Crystal; Symmetry; Functional; Result
CsNdZnSe3; Cmcm, orthorhombic; DFT-r2SCAN; "unit-cell volume (24 atoms) 772.6 Å³; volume per atom 32.19 Å³"
Be2GeSi7O18; P1, triclinic; HSEsol; "conventional cell volume 332.1 Å³; number of formula units Z 1"